First-principles data

Crystal	Symmetry	Method	E above hull [meV/atom]	Cohesive energy (E_coh) [eV/atom]	DOS at EF [per eV per atom]	Band value of the electronic specific heat coefficient [mJ/(mol K²)]	Calculated density [g/cm3]
tetragonal intermetallic Mg4NbPd5	P4/mmm	r2SCAN meta-GGA	27	3.99	0.36	8.4	7.63
orthorhombic intermetallic Y3Ru2Rh	Cmmm	r2SCAN meta-GGA	13	5.57	0.53	7.44	8.07